Computed values

According to r²SCAN+U+rVV10, orthorhombic CoCl2·H2O (Pna21) (remark: without LO-TO splitting) has a top zone-centre optical mode of 3638 1/cm. At the HSE06 level, a Pm-on-Zr substitution (Pm_Zr) in monoclinic Fr2ZrW3O12 (francium zirconium tungsten oxide) (C2) (remark: 4f levels left out) shows a (+2/+1) level relative to the valence band maximum of 1.28 eV, a (+2/+1) level's depth below the conduction band minimum of 3.10 eV, a (+1/−1) level relative to the valence band maximum of 1.32 eV and a (+1/−1) level's depth below the conduction band minimum of 3.07 eV. According to LDA, tetragonal Ir4CoAl5 intermetallic (P4/mmm) (biaxially strained by +2.4% in the (001) plane) has a theoretical bandgap of 0.0 eV. According to r²SCAN+rVV10, orthorhombic Ba2MgBiAs (barium magnesium bismuth arsenide) (Cmc21) has a cell volume per atom of 36 Å³/atom.